Calculated properties

| formula | symmetry | system | method | result |
|---|---|---|---|---|
| orthorhombic SrLaInO4 | #29 | Sr vacancy, optimal growth conditions for forming the defect | r2SCAN with HSE06 band edges | charge-state +3 formation energy (EF at the VB maximum) 1.59 eV; charge-state -1 formation energy (EF at the VB maximum) 4.58 eV; charge-state -2 formation energy (EF at the VB maximum) 5.84 eV |
| tetragonal Ag2GaBS4 | #82 | S on the B site, optimal growth conditions for forming the defect | r2SCAN with HSE06 band edges | charge-state +2 formation energy (EF at the VB maximum) 2.76 eV; charge-state +1 formation energy (EF at the VB maximum) 2.35 eV; charge-state 0 formation energy (EF at the VB maximum) 3.05 eV; charge-state -1 formation energy (EF at the VB maximum) 4.05 eV; charge-state -2 formation energy (EF at the VB maximum) 5.95 eV; charge-state -3 formation energy (EF at the VB maximum) 8.07 eV |